First-principles data

orthorhombic gadolinium scandium oxide, (1 2 1) slab, O termination above 2 O, O and O, from the bulk band edges by DFT-r2SCAN => conduction band minimum below the vacuum level 2.08 eV